{"formula": "sodium technetium chloride (NaTcCl₅)", "sg": "C2/c, No. 15", "xc": "r2SCAN+rVV10 shifted to the HSE06 gap", "calculated onset above band gap [eV]": 0.25, "onset of direct absorption at 10 per μm [eV]": 3.03, "direct absorption at 589 nm [per μm]": 0.00, "efficiency of an ideal solar cell 0.5 μm thick by direct absorption [%]": 11.4}
{"formula": "bismuth magnesium telluride (Bi₄MgTe₇)", "sg": "P-3m1, No. 164", "xc": "r2SCAN+rVV10 shifted to the HSE06 gap", "calculated onset above band gap [eV]": 0.26, "onset of direct absorption at 10 per μm [eV]": 1.58, "direct absorption at 589 nm [per μm]": 58, "efficiency of an ideal solar cell 0.5 μm thick by direct absorption [%]": 25.4}